DFT results

- CsLiPuBr<sub>6</sub> in P-31c: r2SCAN+rVV10 distance to the convex hull 56 meV atom⁻¹, E<sub>coh</sub> 3.39 eV per atom, mass per unit volume 4.12 g/cm³, DFT+SOC formation energy -1.737 eV per atom